Simulation summary

crystal & functional & electronic permittivity, as AMSET was given it \\
\hline
rhombohedral perovskite BiAlO₃ & perturbation theory (r2SCAN) & 5.4 \\